DFT results

[r2SCAN+rVV10] rock-salt CdS (Fm-3m), Cr substituting for Cd, 1 in 27 (remark: doubtful): energy of substitution = -0.3 eV
[DFT (r2SCAN)] Bi₄Sb₃Te (Pm): room-temperature resistivity = 95 μΩ·cm